First-principles data

DFT-PBEsol gives Heusler LiAg2Sn (Fm-3m) a volume of the unit cell (16 atoms) of 281.1 Å³.